DFT results

We ran r2SCAN+rVV10 on CsSnTe2 [P4/nmm, #129] and found that its energy of formation is -0.47 eV/atom.